DFT results

monoclinic Sn<sub>2</sub>Si<sub>3</sub>Ge<sub>3</sub> in Pm was studied in LDA, where its unit cell volume equals 192.3 Å³ and its number of formula units Z equals 1.
Within SCAN+rVV10, AlZrSiN in P63mc is found to have a unit cell volume of 107.5 Å³ and a number of atoms in the cell of 8.
Hf2SnS6 in P-31m was studied in rVV10, where its unit cell volume equals 209.6 Å³ and its number of formula units Z equals 1.
rhombohedral strontium silicofluoride in R-3 was studied in optPBE-vdW, where its unit cell volume (hexagonal axes, Z = 3) equals 331.5 Å³.
Within r2SCAN, monoclinic ScVNi<sub>2</sub>P<sub>2</sub> in P2<sub>1</sub>/m is found to have a unit cell volume (Z = 2) of 153.7 Å³ and a volume per atom of 12.81 Å³.
orthorhombic diniobium pentoxide in Pmmn was studied in PBEsol, where its unit cell volume (Z = 2) equals 194.6 Å³.
monoclinic ReSTe in Cm was studied in r²SCAN+rVV10, where its unit cell volume equals 517.9 Å³, its number of atoms in the cell equals 24 and its volume per atom equals 21.58 Å³.
orthorhombic ordered In<sub>0.5</sub>Al<sub>0.5</sub>P in Pmm2 was studied in optB88-vdW, where its unit cell volume (12 atoms) equals 280.5 Å³.
Within r2SCAN, cubic Ca<sub>3</sub>LaTe<sub>4</sub> in Pm-3m is found to have a unit cell volume of 263.4 Å³, a number of atoms in the cell of 8 and a volume per atom of 32.93 Å³.
nickel was studied in MACE-MPA-0 (machine-learned potential), where its unit cell volume equals 43.66 Å³ and its number of atoms in the cell equals 4.
Within PBEsol, tetragonal Ga<sub>4</sub>NSbPAs in I-4 is found to have a unit cell volume (16 atoms) of 316.7 Å³.
hexagonal diindium trioxide in P6<sub>3</sub>/mmc was studied in MS-PBEl, where its unit cell volume equals 138.0 Å³, its number of formula units Z equals 2 and its volume per atom equals 13.80 Å³.